First-principles data

With PBEsol, we obtain for tetragonal Pt2TiPdSiGe (P4mm) a cell volume of 92.09 Å³ and a number of formula units Z of 1.